compound, space group, system, method, remark, result, observed
Au4Ga3La2Mg, P-4m2, -, r2SCAN, -, unscreened Drude plasma energy 4.18 eV; lowest unscreened intraband plasma energy over electric-field directions 3.26 eV; lowest plasmon frequency 11.28 eV; localised surface plasmon Q factor (−ε_1/ε_2) for 633 nm light 0.28; total solar absorptance of an opaque surface 38 %; visible light transmittance of a 10 nm film 32 %, -
LaNiCu2, R3m, -, PET-OMat-S (machine-learned potential), without LO-TO splitting, top zone-centre optical mode 234 1/cm, -
tetragonal LaOF (001) on hexagonal Ru (10-10), -, -, r²SCAN+rVV10, this method missed its lab check, static ε_zz of the film (z along the normal) 10.8, -
B4CoNi7, Amm2, "uniaxial strain ∥ [001]: +2%, transverse dimensions constant", PBEsol+DMFT, -, maximum long-time d-shell magnetic moment in the paramagnetic phase 0.399 μ_B; max. d-shell μ_inst 1.466 μ_B; quasiparticle mass enhancement 1.498, -
InS3Sb, R3c, -, r2SCAN, -, frequency of the lowest Γ-point optical mode (negative values denote imaginary frequencies) 51.98 1/cm; average ε_∞ 8.632; isotropically averaged refractive index n(λ → ∞) 2.938, -
SrSi(PO4)2, C2/m, -, HSE06, -, high-frequency dielectric constant ε_∞ 2.65; index of refraction (n) 1.63; linear birefringence 0.017; electronic zero-frequency reflectivity R(0) 0.057; electronic polarizability volume 11.9 Å³ per formula unit, -
BeC2O6Sr, C2, -, HSE06, -, theoretical minimum direct band gap 7.34 eV; density 3.03 g/cc; ΔE vs. competing phases 36 meV per atom, -
alpha-INZr, -, electron transport, r²SCAN with spin–orbit coupling, -, S at carrier concentration 1e+18 cm⁻³ and T = 600 K -537 μV K⁻¹; S at carrier concentration 1e+19 cm⁻³ and T = 600 K -339 μV K⁻¹; S at carrier concentration 1e+20 cm⁻³ and T = 600 K -144 μV K⁻¹, -
Ca2MnRh2, C2/c, -, r2SCAN, -, magnitude of the Mn quadrupole coupling constant 38.7 MHz; Mn NQR frequency ν_NQR (highest line) 11.1 MHz; principal component of the electric field gradient at the rhodium site -6.12 ×10²¹ V/m²; (V_xx − V_yy)/V_zz at the Rh site 0.28, -
F6IrLi2, P42/mnm, -, r2SCAN, -, iridium site moment 0.51 μ_B, -
Al5NAs2Sb2, R3m, -, rev-vdW-DF2, doubtful: it includes the strain energy of another functional's geometry, E_f -0.2 eV atom⁻¹, -
BaIn6Pt4, P-6m2, -, r2SCAN, -, theoretical band-gap energy 0.0 eV, -
Cs5Ge2S6Te, P-1, -, r2SCAN, -, E_f -1.1 eV atom⁻¹, -
high-pressure clinoenstatite (MgSiO3), C2/c, "O vacancy, site 8f at 0.12 0.27 0.13, in the growth that favours it most", r²SCAN with HSE06 band edges, further charges may be stable, ΔE_f(q = +2) with the Fermi energy at the VBM -4.27 eV; ΔE_f(q = +1) with the Fermi energy at the VBM -1.31 eV; ΔE_f(q = 0) with the Fermi energy at the VBM 1.55 eV, -
HfSiO4, I41/amd, Al on Si's site next to Al on Si's site, r2SCAN, -, "binding energy (Al(Si)⁰ + Al(Si)⁰ → (Al(Si)–Al(Si))⁰, energy released on pairing) 0.02 eV; binding energy (Al(Si)⁻¹ + Al(Si)⁻¹ → (Al(Si)–Al(Si))⁻², energy released on pairing) -0.25 eV", -
chalcopyrite AlCuS2, I-42d, +2% [001] uniaxial strain, PBEsol, -, frequency of the lowest Γ-point optical mode (negative values denote imaginary frequencies) 82.52 1/cm; average ε_∞ 6.929; isotropically averaged refractive index n(λ → ∞) 2.632; double refraction (n_e − n_o) 0.017, "unstrained AlCuS2 (chalcopyrite, I-42d): refractive index 2.4"